{"formula": "MgBeHg6S8", "sg": "F-43m", "xc": "HSE", "atomic volume [Å³ per atom]": 23.8}
{"formula": "Pm-3m RuAl(110) on Pmmn CrSBr(001)", "xc": "r2SCAN+rVV10", "remark": "this method failed a lab check: work of separation", "work of separation [J/m^2]": 0.52}
{"formula": "SnSrS2", "sg": "P4/mmm", "xc": "r2SCAN+rVV10", "atomic volume [Å³ per atom]": 25.7}
{"formula": "SnPdSe4", "sg": "C2/m", "xc": "r2SCAN + spin-orbit coupling", "remark": "The undoped crystal's own electrons and holes change the coefficient by 10 μV/K or more up to 10¹⁹ per cm³ at 300 K, up to 10¹⁹ at 600 K and up to 10²⁰ at 900 K, and the second set's often at heavier doping and lower temperature too. Those values, of which some even have their sign reversed, hang on the gap, and on giving electrons and holes the same relaxation time. r2SCAN usually makes a gap too narrow. HSE06 gives these bands a gap of 0.32 eV", "intrinsic Seebeck coefficient at 300 K with DOS scattering [uV/K]": 192, "intrinsic Seebeck coefficient at 600 K with DOS scattering [uV/K]": 128, "intrinsic Seebeck coefficient at 900 K with DOS scattering [uV/K]": 101}
{"formula": "NaTl3Cu4Te2O12", "sg": "C2/m", "xc": "r2SCAN+U", "magnetic moment [μB per atom]": 0.00}
{"formula": "AgV2O6", "sg": "P-1", "xc": "HSE", "maximum absolute site-projected moment within Ag spheres [Bohr magnetons]": 0.49}
{"formula": "AmGa2Cl8", "sg": "P2/c", "xc": "r2SCAN+rVV10", "Vzz(Ga) [×10²¹ V/m²]": -1.76, "ηQ(Ga)": 0.44, "magnitude of CQ(Ga) [MHz]": 7.29, "highest NQR transition frequency for Ga [MHz]": 3.76}
{"formula": "Na2SiO2(OH)2·4H2O", "sg": "P-1", "xc": "r2SCAN+rVV10", "atomic volume [Å³ per atom]": 9.2}
{"formula": "AgCuHgSiSe4", "sg": "I-4", "xc": "HSEsol", "formation energy [eV per atom]": -0.39}
{"formula": "Zr3Sb (110)", "sg": "I-4", "xc": "r²SCAN", "remark": "on (110), next to Zr", "dissociation barrier of adsorbed H2O (r2SCAN) [eV]": 0.14, "r2SCAN energy of H2O fragments coadsorbed on neighboring sites [eV]": -3.62, "ETS for H2O dissociation in r2SCAN [eV]": -0.824}
{"formula": "non-crystalline (PbO)0.4(TeO2)0.6", "xc": "r2SCAN+rVV10", "remark": "a learned potential made the glass", "density d [g cm⁻³]": 6.66}
{"formula": "Rh3Mg2Sb2", "sg": "R3m", "xc": "r²SCAN", "Im ε_inter at ħω = 3 eV": 8.4, "Im ε_inter at ħω = 5 eV": 7.2}
{"formula": "ReEuBa2O6", "sg": "Fm-3m", "xc": "SevenNet-0 (machine-learned potential)", "remark": "not the ground state", "formation energy [eV per atom]": -2.50}
{"formula": "a-Nb0.6Zr0.4O1.67N0.42 in contact with 4H-SiC", "xc": "r2SCAN with hybrid band edges", "remark": "a learned potential made the glass", "hole tunneling barrier [eV]": 1.326}
{"formula": "NpPaCa2O8", "sg": "P2/m", "xc": "r²SCAN", "average volume of calcium atoms by Bader partitioning [Å^3]": 11.1, "average volume of protactinium atoms by Bader partitioning [Å^3]": 15.5, "average volume of neptunium atoms by Bader partitioning [Å^3]": 13.1, "average volume of oxygen atoms by Bader partitioning [Å^3]": 12.9}
{"formula": "sodium silver nitrite", "sg": "Fdd2", "xc": "r²SCAN", "elastic modulus c11 [GPa]": 21.9, "elastic modulus c12 [GPa]": 22.0, "elastic modulus c13 [GPa]": 15.0, "elastic modulus c22 [GPa]": 52.7, "elastic modulus c23 [GPa]": 20.3, "elastic modulus c33 [GPa]": 92.8}
{"formula": "TaMnSr2O6", "sg": "P2_1/c", "xc": "r2SCAN+U", "magnetic moment [μB per atom]": 0.00}
{"formula": "AlCsH2", "sg": "Cmcm", "xc": "PET-OMat-S (machine-learned potential)", "lowest zone-center optical phonon frequency (negative if imaginary) [cm^-1]": 50.64}
{"formula": "strontium tellurate", "sg": "Pbcn", "case": "electrons as charge carriers", "xc": "r2SCAN + spin-orbit coupling", "Seebeck coefficient α for a doping density of 1e+18/cm³ at 300 K [uV/K]": -418, "Seebeck coefficient α for a doping density of 1e+19/cm³ at 300 K [uV/K]": -227, "Seebeck coefficient α for a doping density of 1e+20/cm³ at 300 K [uV/K]": -78}
{"formula": "VAgF5", "sg": "C2/c", "xc": "r2SCAN+U", "electron effective mass along c [m_e]": 13}
{"formula": "CaPdAu4", "sg": "F-43m", "xc": "r²SCAN", "unscreened free-carrier plasma energy ħω_p [eV]": 4.69, "interband transition threshold [eV]": 0.58, "−Re(ε)/Im(ε) at a wavelength of 633 nm": 0.74, "fraction of incident sunlight absorbed by an opaque specimen [%]": 35, "T_lum (film thickness 10 nm) [%]": 33, "average interband dielectric loss factor ε″ over the 800–2500 nm band": 39}
{"formula": "HgMgTe2", "sg": "R3m", "xc": "r2SCAN+rVV10", "square root of the per-axis mean-square displacement (MSD) of Mg at 0 K [Å]": 0.065, "square root of the per-axis mean-square displacement (MSD) of Hg at 0 K [Å]": 0.049, "square root of the per-axis mean-square displacement (MSD) of Te at 0 K [Å]": 0.044}
{"formula": "HgFr2Cl2F2", "sg": "I4/mmm", "xc": "HSE", "calculated band-gap energy [eV]": 3.65}
{"formula": "CaMgRh", "sg": "Imma", "xc": "r²SCAN", "formation energy [eV per atom]": -0.35}
{"formula": "Sr5AgGa2", "sg": "I4/mcm", "xc": "r²SCAN", "absorption cross section per particle volume (C_abs/V) for a small sphere immersed in water, 400 to 700 nm [μm²/μm³]": 46, "absorption cross section per particle volume (C_abs/V) for a small sphere immersed in water, 700 to 1350 nm [μm²/μm³]": 8.2}
{"formula": "Sm3Li4Ge4", "sg": "Immm", "xc": "r²SCAN", "F_vib including zero-point energy at 50 K [meV per atom]": 40, "F_vib including zero-point energy at 100 K [meV per atom]": 36, "F_vib including zero-point energy at 200 K [meV per atom]": 19, "F_vib including zero-point energy at 298 K [meV per atom]": -8, "F_vib including zero-point energy at 600 K [meV per atom]": -132, "F_vib including zero-point energy at 1000 K [meV per atom]": -355}
{"formula": "Sn2Al2PtIrY3", "sg": "Amm2", "xc": "r²SCAN", "density of states at the Fermi level [per eV per atom]": 0.39}
{"formula": "Ga2Au3Ag2", "sg": "C2/m", "xc": "r²SCAN", "Vzz(Ag) [×10²¹ V/m²]": 4.08, "ηQ(Ag)": 0.09, "Vzz(Ga) [×10²¹ V/m²]": 6.45, "ηQ(Ga)": 0.54, "magnitude of CQ(Ga) [MHz]": 26.7, "highest NQR transition frequency for Ga [MHz]": 14.0}
{"formula": "GaInAsP", "sg": "P-4m2", "case": "[001] axis strained by +1.5%, remaining dimensions unchanged", "xc": "r2SCAN-L", "calculated band-gap energy [eV]": 0.49}
{"formula": "CdNaKTe2", "sg": "I-4m2", "xc": "MS2", "conduction-band effective mass [m_e]": 0.18}
{"formula": "Pb2CaBr6", "sg": "C2/m", "xc": "r2SCAN+rVV10", "formation energy [eV per atom]": -1.67}
{"formula": "Ag3SO4F", "sg": "P-43m", "xc": "r²SCAN", "conduction-band effective mass [m_e]": 0.43}